Computed values

When CaAsP<sub>2</sub> (P-1) (at 600 K) is calculated with r2SCAN, the cubic force at classical thermal amplitudes (% of harmonic) is 25, the four-phonon share of heat-carrying phonon scattering in per cent is 12 and the off-diagonal contribution to lattice thermal conductivity in percent is 8.
We ran r2SCAN on SrGe<sub>2</sub>O<sub>5</sub> (P-1) (at 600 K) and found that its cubic force at classical thermal amplitudes (% of harmonic) is 21, its four-phonon share of heat-carrying phonon scattering in per cent is 11 and its off-diagonal contribution to lattice thermal conductivity in percent is 26.
We ran r2SCAN on MnScInS<sub>4</sub> (Imma) (at 300 K) and found that its cubic force at classical thermal amplitudes (% of harmonic) is 21, its four-phonon share of heat-carrying phonon scattering in per cent is 9 and its off-diagonal contribution to lattice thermal conductivity in percent is 5.
When kieserite-type MnSeO<sub>4</sub>·H<sub>2</sub>O (at 300 K) is calculated with r²SCAN+U, the cubic force at classical thermal amplitudes (% of harmonic) is 18.
When Ba6TeSe5 (C2/m) (at 300 K) is calculated with r²SCAN+rVV10, the cubic force at classical thermal amplitudes (% of harmonic) is 20 and the four-phonon share of heat-carrying phonon scattering in per cent is 13.
When OsSb2 (Pnnm) (at 300 K) is calculated with r2SCAN, the cubic force at classical thermal amplitudes (% of harmonic) is 13, the four-phonon share of heat-carrying phonon scattering in per cent is 6 and the off-diagonal contribution to lattice thermal conductivity in percent is 0.00.
When spinel Sn3N4 (Fd-3m) (at 300 K) is calculated with r2SCAN, the cubic force at classical thermal amplitudes (% of harmonic) is 13, the four-phonon share of heat-carrying phonon scattering in per cent is 3 and the off-diagonal contribution to lattice thermal conductivity in percent is 2.
When beta-FeP4 (C2/c) (at 600 K) is calculated with r2SCAN, the cubic force at classical thermal amplitudes (% of harmonic) is 16, the four-phonon share of heat-carrying phonon scattering in per cent is 6 and the off-diagonal contribution to lattice thermal conductivity in percent is 2.
We ran r²SCAN+rVV10 on Ba<sub>3</sub>BPS<sub>7</sub> (Pnma) (at 300 K) and found that its cubic force at classical thermal amplitudes (% of harmonic) is 17, its four-phonon share of heat-carrying phonon scattering in per cent is 13 and its off-diagonal contribution to lattice thermal conductivity in percent is 28.
We ran r²SCAN+rVV10 on Ca<sub>4</sub>SnTe<sub>5</sub> (I4/mmm) (at 300 K) and found that its cubic force at classical thermal amplitudes (% of harmonic) is 21, its four-phonon share of heat-carrying phonon scattering in per cent is 20 and its off-diagonal contribution to lattice thermal conductivity in percent is 6.
When Ni<sub>2</sub>InSbO<sub>6</sub> (R3) (at 600 K) is calculated with r²SCAN+U, the cubic force at classical thermal amplitudes (% of harmonic) is 20, the four-phonon share of heat-carrying phonon scattering in per cent is 7 and the off-diagonal contribution to lattice thermal conductivity in percent is 7.
When EuAl<sub>2</sub>Se<sub>4</sub> (Cccm) (at 300 K) is calculated with r²SCAN+rVV10, the cubic force at classical thermal amplitudes (% of harmonic) is 17, the four-phonon share of heat-carrying phonon scattering in per cent is 7 and the off-diagonal contribution to lattice thermal conductivity in percent is 5.